{"formula": "CuZnNiO3", "sg": "Cm, monoclinic", "xc": "r2SCAN+U", "unit cell volume [Å³]": 501.6, "number of formula units Z": 8}